DFT results

## monoclinic CrPSeS₃ (space group C2/m), 600 K
r2SCAN+rVV10 results
κL along a: 6.3 W/mK
κph ∥ b: 4.5 W/mK
κph ∥ c: 0.81 W/mK